DFT results

CoMnBe2 (Fm-3m) by DFT-PBEsol => cell volume 144.5 Å³, number of formula units Z 4
iridium by DFT-r2SCAN => volume of the unit cell 57.17 Å³, number of atoms in the cell 4
MnBaTeO6 (P-31c) by DFT-r2SCAN => volume of the unit cell (18 atoms) 263.3 Å³
4Hc-tantalum(IV) selenide by r²SCAN+D3(BJ) => unit cell volume (Z = 4) 264.7 Å³, volume per atom 22.06 Å³